| crystal | space group | method | volume of the conventional unit cell [Å³] | number of formula units Z |
|---|---|---|---|---|
| Al2In2PAs3 | Cm | DFT-LDA | 384.6 | 2 |